Simulation summary

At the r²SCAN level, tetragonal KFe<sub>2</sub>S<sub>2</sub> [I4/mmm, no. 139] shows a total magnetic moment per atom of 0.00 μB/atom.
According to HSE06, monoclinic SrTe<sub>3</sub>O<sub>8</sub> [C2/c, no. 15] has a total magnetic moment per atom of 0.00 μB/atom.
According to r²SCAN, pyrochlore Y<sub>2</sub>V<sub>2</sub>O<sub>7</sub> (+2.25% biaxial strain in the (111) plane, other dimensions held) has a total magnetic moment per atom of 0.18 μB/atom.
At the r2SCAN+U level, RbPb2NpBr8 [P2/m] shows a total magnetic moment per atom of 0.33 μB/atom.
According to r2SCAN+rVV10, rhombohedral Li<sub>4</sub>Y<sub>3</sub>NpTe<sub>8</sub> [R-3m, no. 166] has a total magnetic moment per atom of 0.25 μB/atom.
According to r²SCAN, rhombohedral Cd<sub>6</sub>Co [R-3, no. 148] (remark: doubtful: the cell isn't fully relaxed) has a total magnetic moment per atom of 0.24 μB/atom.
At the r2SCAN+U level, orthorhombic MgVO<sub>3</sub> [Cmcm, no. 63] shows a total magnetic moment per atom of 0.00 μB/atom.
According to r2SCAN+rVV10, LiFePb2O6 [I4/m] has a total magnetic moment per atom of 0.18 μB/atom.